1. FeNi₃ (#139): DFT (PBEsol) total spin moment 4.52 μB per formula unit
2. CaMg₃Nb₅ (#99): DFT (r2SCAN) total spin moment 0.00 μB per formula unit